At the HSE03 level, Nb2Co [I4/mcm] shows a volume of the conventional unit cell of 182.4 Å³ and a number of formula units Z of 4. At the PET-OMat-S (machine-learned potential) level, HfZr2GeO8 [P-4m2] shows a volume of the conventional unit cell of 135.4 Å³ and a number of formula units Z of 1. At the r²SCAN level, NiNb2O6 [P42/mnm] shows a volume of the conventional unit cell of 202.7 Å³ and a number of formula units Z of 2. At the N12 level, orthorhombic Al2NiTi [Cmcm, #63] shows a volume of the conventional unit cell (Z = 4) of 228.9 Å³. According to HSE06+D3, rhombohedral MgSb2I2 [R-3m, #166] has a volume of the conventional unit cell (hexagonal axes, Z = 3) of 489.3 Å³ and a volume per atom of 32.62 Å³. According to r²SCAN+D3(BJ)-ATM+SOC, Ba3AlN3 [P63/m] has a volume of the conventional unit cell (Z = 2) of 318.0 Å³. According to MEAM (force field), α-titanium has a volume of the conventional unit cell (2 atoms) of 35.22 Å³ and a volume per atom of 17.61 Å³. According to PBEsol, hexagonal Pb3Pd8Si [P-6m2, #187] has a volume of the conventional unit cell (12 atoms) of 201.2 Å³. At the SevenNet-0 (machine-learned potential) level, orthorhombic Na2KRbSeS [Imm2, #44] shows a volume of the conventional unit cell of 707.9 Å³ and a number of formula units Z of 4. According to rev-vdW-DF2, trigonal Pt2VS3Se3 [P3m1, #156] has a volume of the conventional unit cell of 175.8 Å³ and a number of atoms in the cell of 9. At the PET-OMAD-S (machine-learned potential) level, trigonal Mo2TiHfCN3 [P3m1, #156] shows a volume of the conventional unit cell (8 atoms) of 82.45 Å³ and a volume per atom of 10.31 Å³. At the r²SCAN+rVV10 level, orthorhombic ZnCd2As6 [F222, #22] shows a volume of the conventional unit cell of 1700 Å³, a number of atoms in the cell of 72 and a volume per atom of 23.61 Å³.